Computed values

compound, symmetry, theory, energy below which phonons contribute half of the electrical resistivity at 77 K [meV]
Y3PdPt2In3, P-62m, DFT (r2SCAN), 11
Sc3SiSe2, C2/c, DFT (r2SCAN), 19
CaBe2Ge2-type LaNi2As2, -, DFT (r2SCAN), 5.3
Ba2ZnIn3, Cm, DFT (r2SCAN), 8.6
Ho2AlSi2, Immm, DFT (r2SCAN), 14
MgNi3B2, P6_422, DFT (r2SCAN), 19
SrAg2Ge2, I4/mmm, DFT (r2SCAN), 10
TbPdSn, Pnma, DFT (r2SCAN), 9.0
Ru5PdAl6, Immm, DFT (r2SCAN), 19
La3NiPd2Sn3, P-62m, DFT (r2SCAN), 11
BaNi2Si, Pmmn, DFT (r2SCAN), 11
Nb2W3Mo2, R-3m, PBEsol + SOC, 20